Formula, Space group, Functional, Result
trigonal CmCu2P2, #164, r2SCAN meta-GGA, Cm 6d electron count per atom (filled states) 2.4; Cm 5f electron count per atom (filled states) 7.1; occupied Cm 5f band center relative to the Fermi level -2.92 eV; copper 3d occupation number per atom 9.7; EF-referenced center of mass of the occupied Cu 3d partial DOS -3.04 eV; phosphorus 3p occupation number per atom 4.0
tetragonal MgIrTaO6, #102, r2SCAN meta-GGA, iridium 5d occupation number per atom 6.3; occupied Ir 5d band center relative to the valence band maximum -4.18 eV; tantalum 5d occupation number per atom 2.3; occupied Ta 5d band center relative to the valence band maximum -4.87 eV; oxygen 2p occupation number per atom 5.0; occupied O 2p band center relative to the valence band maximum -3.73 eV